{"formula": "NbCoP2", "sg": "Pnma", "xc": "r2SCAN", "real dielectric function ε1(633 nm)": 11, "imaginary permittivity ε″ at 633 nm": 17}
{"formula": "MgZn₃Ga", "sg": "P2₁/m", "xc": "r2SCAN", "real dielectric function ε1(633 nm)": -22, "imaginary permittivity ε″ at 633 nm": 45}
{"formula": "HfTi₃Al₂", "sg": "P3̄m1", "xc": "r2SCAN", "real dielectric function ε1(633 nm)": 5.5, "imaginary permittivity ε″ at 633 nm": 22}
{"formula": "La₂IrSn₈", "sg": "P4/mmm", "xc": "r2SCAN", "real dielectric function ε1(633 nm)": -11, "imaginary permittivity ε″ at 633 nm": 26}
{"formula": "Ca₈In", "sg": "I4/mmm", "xc": "r2SCAN", "real dielectric function ε1(633 nm)": -9.4, "imaginary permittivity ε″ at 633 nm": 6.5}
{"formula": "Nb₂RuGa₃", "sg": "P6₃/mmc", "xc": "r2SCAN", "real dielectric function ε1(633 nm)": 2.6, "imaginary permittivity ε″ at 633 nm": 22}
{"formula": "La₂Pd₃AuGe₄", "sg": "P4̄m2", "xc": "r2SCAN", "real dielectric function ε1(633 nm)": -1.1, "imaginary permittivity ε″ at 633 nm": 12}
{"formula": "Ca₂Ag₅Ga₅", "sg": "Pmmm", "xc": "r2SCAN", "real dielectric function ε1(633 nm)": -9.3, "imaginary permittivity ε″ at 633 nm": 14}
{"formula": "LaPdAl₄", "sg": "Cmcm", "xc": "r2SCAN", "real dielectric function ε1(633 nm)": -5.0, "imaginary permittivity ε″ at 633 nm": 24}
{"formula": "Sc₄MgPd₅", "sg": "P4/mmm", "xc": "r2SCAN", "real dielectric function ε1(633 nm)": -6.5, "imaginary permittivity ε″ at 633 nm": 6.4}
{"formula": "Zr2TiC3", "sg": "P-3m1", "xc": "r2SCAN", "real dielectric function ε1(633 nm)": 4.9, "imaginary permittivity ε″ at 633 nm": 16}
{"formula": "LaRhGe₂Si", "sg": "I4mm", "xc": "r2SCAN", "real dielectric function ε1(633 nm)": 2.8, "imaginary permittivity ε″ at 633 nm": 22}
{"formula": "V2MoFe", "sg": "P4/mmm", "xc": "r2SCAN", "real dielectric function ε1(633 nm)": 7.9, "imaginary permittivity ε″ at 633 nm": 33}
{"formula": "Pt2RhGa", "sg": "Fmmm", "xc": "r2SCAN", "real dielectric function ε1(633 nm)": 1.5, "imaginary permittivity ε″ at 633 nm": 33}
{"formula": "Ca₂Cu₅Zn₄", "sg": "Fmmm", "xc": "r2SCAN", "real dielectric function ε1(633 nm)": -14, "imaginary permittivity ε″ at 633 nm": 11}
{"formula": "RhCuAl₂", "sg": "P4/mmm", "xc": "r2SCAN", "real dielectric function ε1(633 nm)": -7.5, "imaginary permittivity ε″ at 633 nm": 5.3}